DFT results

When Ge1 Hg2 P4 Pb1 [I-4] is calculated with PBEsol, the cell volume V is 390.2 Å³ and the number of formula units Z is 2.
We ran PET-MAD-S 1.6 (machine-learned potential) on In2 Pb1 [Fm-3m] and found that its cell volume V is 396.3 Å³ and its number of atoms in the cell is 12.
We ran r2SCAN on Ag2 Ca1 S4 W1 [Imma] and found that its volume of the unit cell is 714.9 Å³, its number of formula units Z is 4 and its volume per atom is 22.34 Å³.
We ran SevenNet-l3i5 (machine-learned potential) on Cd2Sn2C3 [R3m] and found that its volume of the conventional unit cell (hexagonal axes, Z = 3) is 356.3 Å³.
When Hf4Pb2C3 [R-3m] is calculated with r2SCAN, the volume of the conventional unit cell (hexagonal axes, 81 atoms) is 1389 Å³.
We ran PBEsol on L10 FePd and found that its unit cell volume (Z = 1) is 26.52 Å³.
We ran TM on Al2 Ga1 Ge1 La2 [P-6m2] and found that its cell volume V is 140.0 Å³ and its number of formula units Z is 1.
We ran r2SCAN on Ga1 Mn1 N1 O1 [Pca2_1] (remark: not the ground state) and found that its unit-cell volume is 198.2 Å³, its number of formula units Z is 4 and its volume per atom is 12.39 Å³.
When strontium sulfoapatite (Sr10(PO4)6S) is calculated with r2SCAN, the unit cell volume (Z = 1) is 603.1 Å³ and the volume per atom is 14.71 Å³.
When Al1 N4 Nb1 W2 [P3m1] is calculated with mBEEF, the unit-cell volume (Z = 1) is 92.57 Å³.
When Nb3 Ru4 Zn1 [I4/mmm] is calculated with r2SCAN, the conventional cell volume is 241.9 Å³, the number of atoms in the cell is 16 and the volume per atom is 15.12 Å³.
When C2 Li1 N4 Sc1 [R-3m] is calculated with r2SCAN+D4, the unit cell volume (hexagonal axes) is 273.6 Å³ and the number of formula units Z is 3.
We ran PBEsol on K2 Mg1 S1 Te2 Zn1 [Cm] and found that its unit cell volume is 420.6 Å³ and its number of formula units Z is 2.
When PbZnTe2 [P3m1] is calculated with rVV10, the volume of the conventional unit cell (8 atoms) is 285.2 Å³.
When 2H-WS2 is calculated with LDA, the unit cell volume (6 atoms) is 102.5 Å³.
We ran r2SCAN+rVV10 on Au2 Se4 Si1 Sr1 [I222] and found that its unit cell volume is 414.4 Å³ and its number of formula units Z is 2.
When B1 BaSe is calculated with PBEsol, the volume of the unit cell is 284.0 Å³, the number of atoms in the cell is 8 and the volume per atom is 35.50 Å³.
When Mo1 N2 Nb1 [P-6m2] is calculated with PBEsol, the cell volume V is 41.07 Å³ and the number of formula units Z is 1.
When Al1 C4 Hf12 Mg3 N12 [Im-3m] is calculated with r2SCAN, the unit cell volume (Z = 2) is 734.7 Å³.
When Th3P4-type La3S4 is calculated with PBEsol, the volume of the unit cell (28 atoms) is 638.1 Å³.
We ran PET-MAD-S 1.6 (machine-learned potential) on Mg3 Pd4 Sn2 [P-3m1] and found that its volume of the unit cell (9 atoms) is 152.9 Å³ and its volume per atom is 16.99 Å³.
We ran HSE06 on InBr2 [Pnna] and found that its unit cell volume is 926.3 Å³, its number of atoms in the cell is 24 and its volume per atom is 38.60 Å³.
When Cd1 Ge1 K2 S4 [I-4] is calculated with r2SCAN, the conventional cell volume (16 atoms) is 432.8 Å³.
When Nb3 W2 [I4/mmm] is calculated with PBEsol, the unit cell volume (Z = 2) is 166.6 Å³ and the volume per atom is 16.66 Å³.
We ran r2SCAN on Nb5 Sb1 Si2 [I4/mcm] and found that its unit cell volume is 548.2 Å³ and its number of atoms in the cell is 32.
We ran MACE-MPA-0 (machine-learned potential) on LiYHf2O6 [P4/mmm] and found that its unit cell volume (10 atoms) is 134.5 Å³.
We ran HSE06 on Al3 La2 Zn5 [P-4m2] and found that its unit-cell volume is 203.0 Å³ and its number of atoms in the cell is 10.
We ran MACE-MPA-0 (machine-learned potential) on Cd1 Na1 P1 [F-43m] and found that its unit cell volume is 263.2 Å³ and its number of atoms in the cell is 12.
When hcp Fe [P63/mmc] is calculated with PBE (remark: doubtful), the unit-cell volume is 20.38 Å³ and the number of atoms in the cell is 2.
When Ni1 O6 Sc3 [Cmc2_1] is calculated with PBE+U, the volume of the conventional unit cell (40 atoms) is 450.4 Å³.
When Cs5 Re3 S7 [Cm] is calculated with r2SCAN+rVV10, the volume of the unit cell is 1828 Å³ and the number of atoms in the cell is 60.
We ran r2SCAN+rVV10 on C11H9Cl2N3O [P-1] and found that its cell volume is 526.2 Å³ and its number of formula units Z is 2.